[r2SCAN with HSE06 band edges] Al₄CaS₇ [Pmn2₁], vacancy on the aluminum sublattice (V_Al), site 4b at 0.25 0.84 0.73: E(2+/3+) - E_VBM = 0.29 eV, E_CBM - E(2+/3+) = 4.23 eV, E(1+/2+) - E_VBM = 0.75 eV, E_CBM - E(1+/2+) = 3.77 eV, E(1−/1+) - E_VBM = 1.82 eV, E_CBM - E(1−/1+) = 2.70 eV
[HSE] Ca3TeO6 [P21/c], Te on Ca's site, site 2a at 0 0 0: E(2+/4+) - E_VBM = 1.66 eV, E_CBM - E(2+/4+) = 3.79 eV, E(0/2+) - E_VBM = 3.56 eV, E_CBM - E(0/2+) = 1.90 eV, E(2−/0) - E_VBM = 3.81 eV, E_CBM - E(2−/0) = 1.65 eV
[DD-RSH-CAM] alpha-Al₂SrO₄, chlorine on the oxygen site (Cl_O), site 2a at 0.34 0.5 0.33: E(1−/1+) - E_VBM = 6.74 eV, E_CBM - E(1−/1+) = 1.56 eV
[r2SCAN+rVV10 with HSE06 band edges] Bi₃LaSe₆ [P2₁/m], nitrogen on the selenium site (N_Se), site 2e at 0.97 0.25 0.11 (remark: further charges may be stable): E(1−/2+) - E_VBM = 0.26 eV, E_CBM - E(1−/2+) = 1.31 eV
[DD-RSH-CAM] Al₂MgSiN₄ [I-42m], vacancy on the nitrogen sublattice (V_N): E(2+/3+) - E_VBM = 1.29 eV, E_CBM - E(2+/3+) = 4.21 eV, E(1+/2+) - E_VBM = 1.60 eV, E_CBM - E(1+/2+) = 3.89 eV, E(0/1+) - E_VBM = 4.60 eV, donor ionization energy (0/1+) = 0.90 eV
[HSE] Bi₂CaBa₂ [Cmc2₁], interstitial bismuth (Biᵢ) (remark: further charges may be stable): E(2+/3+) - E_VBM = 0.02 eV, E_CBM - E(2+/3+) = 1.34 eV, E(1+/2+) - E_VBM = 0.04 eV, E_CBM - E(1+/2+) = 1.32 eV, E(1−/1+) - E_VBM = 0.71 eV, E_CBM - E(1−/1+) = 0.66 eV
[HSE] α-quartz GeO₂, vacancy–yttrium complex (V_O–Y_Ge) (remark: a lower state of Y_Ge–v_O(+2) may be missing): E(1+/2+) - E_VBM = 0.93 eV, E_CBM - E(1+/2+) = 4.54 eV
[r2SCAN with HSE06 band edges] InZn₃CuS₅ [P1], magnesium on the indium site (Mg_In), site 1a at 0.5 0.06 0.8: acceptor ionization energy (1−/0) = 0.14 eV, E_CBM - E(1−/0) = 2.04 eV
[r2SCAN+rVV10 with HSE06 band edges] ScSiSe₃ [R-3], phosphorus on the selenium site (P_Se): acceptor ionization energy (1−/0) = 1.00 eV, E_CBM - E(1−/0) = 1.03 eV
[DD-RSH-CAM] BiY₃O₃ [C2/m], oxygen antisite on the bismuth site (O_Bi): E(0/1+) - E_VBM = 0.29 eV, donor ionization energy (0/1+) = 0.49 eV, acceptor ionization energy (1−/0) = 0.56 eV, E_CBM - E(1−/0) = 0.22 eV
[HSE] InLaS₃ [Pnma], fluorine on the sulfur site (F_S), site 4c at 0.35 0.25 0.51: E(0/1+) - E_VBM = 1.78 eV, donor ionization energy (0/1+) = 0.01 eV
[DD-RSH-CAM] Ga7AlP8 [F-43m], P vacancy, site 16e at 0.88 0.88 0.88 (remark: further charges may be stable): E(3−/1−) - E_VBM = 2.05 eV, E_CBM - E(3−/1−) = 0.28 eV
[HSE] GaInS₃ [Cmc2₁], gallium antisite on the indium site (Ga_In): E(0/2+) - E_VBM = 0.28 eV, E_CBM - E(0/2+) = 2.49 eV
[PBE0] monoclinic ZrO2 [P21/c], Cl on O's site next to F on O's site: E(2+/4+) - E_VBM = 0.70 eV, E(1+/2+) - E_VBM = 5.10 eV, E(0/1+) - E_VBM = 5.30 eV, E(2−/0) - E_VBM = 5.56 eV
[HSE] baddeleyite-type HfO₂, vacancy–barium complex (V_O–Ba_Hf) (remark: the host may rearrange around Ba_Hf–v_O(+2); a lower state of Ba_Hf–v_O(+2) may be missing): E(0/2+) - E_VBM = 0.94 eV, E_CBM - E(0/2+) = 4.75 eV
[DD-RSH-CAM] IrSbTe [P213], Te vacancy: E(1+/2+) - E_VBM = 0.27 eV, E_CBM - E(1+/2+) = 0.77 eV, E(0/1+) - E_VBM = 0.39 eV, donor ionization energy (0/1+) = 0.65 eV